| compound | space group | theory | remark | magnetic moment [μB/formula unit] |
|---|---|---|---|---|
| NaAsSe2 | Cc | DFT-r2SCAN | - | 0.00 |
| LiReN2 | R3m | DFT-r2SCAN | - | 0.00 |
| TaV2Ru | F-43m | DFT-r2SCAN | - | 0.74 |
| YScSi | I4/mmm | DFT-PBEsol | the magnetic order is undecided | 0.40 |
| Ba7Sr8LuO2(O2)15 | P1 | r2SCAN0 | the magnetic order is undecided | 1.00 |
| KBaBi | F-43m | DFT-r2SCAN | - | 0.00 |
| Cd3In2Te5Cl2 | Pmma | r2SCAN+rVV10 | - | 0.00 |
| Sr3Mg2Ni8Sn | C2/m | DFT-PBE | - | 0.00 |
| Co3Sn2S2 | R-3m | vdW-DF2 | - | 0.99 |
| Ni8Zr7Ti | I4/mmm | DFT-PBEsol | another spin order may be lower | 1.29 |
| Ba2YAlPo5 | Cmc21 | r2SCAN+rVV10 | - | 0.00 |
| CuZn2GaSe4 | I-4 | r2SCAN+rVV10 | - | 0.00 |